Within DFT-HSE06, CdHgSe2 [Imma] (remark: doubtful: it includes the strain energy of another functional's geometry) is found to have an energy relative to the P4/mmm order of -9.031 meV/atom.